{"formula": "FeCrGe", "sg": "P-3m1", "xc": "r2SCAN meta-GGA", "total spin moment [μB per formula unit]": 1.0}
{"formula": "Al2NiPtCo2", "sg": "P4mm", "xc": "vdW-DF2", "remark": "another spin order may be lower", "net magnetic moment [μB/formula unit]": 1.45}